First-principles data

| formula | space group | system | theory | remark | result |
|---|---|---|---|---|---|
| Ca4 N4 Ti1 | P-1, #2 | nitrogen-site vacancy, 2i, frac. coords. 0.03 0.29 0.89, growth conditions minimizing the defect's E_form | r²SCAN with HSE06 band edges | further charges may be stable | defect formation energy at mid-gap 0.14 eV |
| As4 Fe2 Ni2 Pd1 | P2_1/m, #11 | - | r²SCAN+rVV10 | - | max. atomic moment 2.37 μ_B; saturation magnetisation μ_0M_s 0.00 T; magnitude of the spin polarization at the Fermi level 0.00 %; energy change from FM to the most stable non-FM ordering -113 meV per magnetic atom |